compound  symmetry  system  functional  remark  surface energy [J/m2]
La2Pd5Si2(113) surface  P4/mmm  -  r²SCAN  -  1.24
MgCoZn12  C2/m  (100) surface, 10.4 Å film  DFT-LDA  doubtful: it includes the strain energy of another functional's geometry  1.89
Y4Mo4O11(120) surface  Pbam  -  r2SCAN+rVV10  may be polar  2.21
Y2TiVO6(111) surface  P2_1/c  terminated by 3 O over O  r2SCAN+U  -  1.44
La3CdRh4O14  C2  (20-1) surface  r²SCAN  -  1.15
Ti3GeN2(10-12) surface  P6_3/mmc  -  r²SCAN  -  1.77
ThNbSi3(20-21) surface  P6_3/mmc  -  r²SCAN  -  1.65
gadolinium orthogallate(121) surface  Pnma  -  r²SCAN  -  1.37
Hf3Si(111) surface  Pm-3m  terminated by Hf3Si over Hf3Si  r²SCAN  -  1.72
CuIrSiS4  Imma  (101) surface, ending in half a plane of Si over Cu  r²SCAN  -  0.88
cadmium stannate(010) surface  C2/m  8.2 Å thin film  HSE  -  0.91
ZrRuIrGa(010) surface  Pmmm  -  r²SCAN  -  2.37
BaI4(100) surface  P-1  5.7 Å thin film  optB88-vdW  doubtful: it includes the strain energy of another functional's geometry  0.27
HfNbAg  P4/nmm  (100) surface, 8.5 Å film  HSE  doubtful: it includes the strain energy of another functional's geometry  1.95
PbPtS(210) surface  P2_13  -  r²SCAN  -  0.62
CuCdVO4(010) surface  Cmcm  terminated by 2 O over Cu  r²SCAN  -  0.49
ZrTi2Nb2N5(110) surface  I4mm  6.5 Å thin film  HSEsol  doubtful: it includes the strain energy of another functional's geometry  1.61
Fe9ZnGe2  P4/mmm  (112) surface  r²SCAN  -  2.01
Hf2C  P-3m1  (01-12) surface  r²SCAN  -  2.01
chalcopyrite cadmium tin arsenide(001) surface  -  -  r2SCAN+rVV10  -  0.75
Zr4SnS8(0001) surface  R-3m  -  r2SCAN+rVV10  -  0.25
Ti2Cr3Pt3(010) surface  Pmmm  -  r²SCAN  -  2.20
Fe3Al2(010) surface  Pmmm  -  r²SCAN  -  2.15
CoGa3(212) surface  P4_2/mnm  spin polarization neglected  r²SCAN  -  1.19
Y5Cu4Al(101) surface  P4/mmm  10.1 Å thin film  HSE  doubtful: it includes the strain energy of another functional's geometry  1.41
Sc3SiSe2(131) surface  C2/c  -  r²SCAN  -  0.67
Ba2W2N5(001) surface  C2/m  -  r²SCAN  -  0.55
BaMg2PtAu  I4mm  (100) surface, 6.6 Å film  vdW-DF3-opt1  doubtful: it includes the strain energy of another functional's geometry  0.94
MgPb2SSe2(010) surface  Imm2  11.8 Å thin film  DFT-LDA  doubtful: it includes the strain energy of another functional's geometry  0.34
AgBiF4(101) surface  I4_1/amd  terminated by a half-occupied layer of F over Ag  r²SCAN  -  0.42
Sc5Hf2Ta3Os10(107) surface  I4/mmm  -  GGA-PBEsol  -  3.13
Ba2ZrTe2Se2(101) surface  Pbam  -  r2SCAN+rVV10  -  0.54